{"formula": "NaFe(TeO3)2", "sg": "#14", "xc": "HSE06", "calculated energy gap [eV]": 2.8}